DFT results

## 6H-perovskite Ba₃Ir₂LiO₉
DFT-HSE06 results
largest unsigned sphere-projected magnetic moment among iridium sites: 0.90 μB
largest unsigned sphere-projected magnetic moment among oxygen sites: 0.30 μB

## Sr3TiIrO7 (I4mm)
DFT-HSE06 results
largest unsigned sphere-projected magnetic moment among iridium sites: 0.48 μB
largest unsigned sphere-projected magnetic moment among oxygen sites: 0.16 μB